| Compound | Symmetry | Case | Functional | Maximum displacement of a host atom from its unrelaxed position [Å] |
|---|---|---|---|---|
| Mg<sub>2</sub>AgO<sub>6</sub>I | No. 146 | neutral interstitial Mg, 40-site supercell | r2SCAN meta-GGA | 0.493 |
| Ag7Al | P-1 | neutral H interstitial, 24-atom cell | r2SCAN meta-GGA | 0.147 |
| Zr<sub>4</sub>N<sub>3</sub> | No. 139 | neutral O interstitial, 35-site supercell | r2SCAN meta-GGA | 0.029 |
| TaP | No. 109 | neutral C interstitial, 36-site supercell | r2SCAN meta-GGA | 0.325 |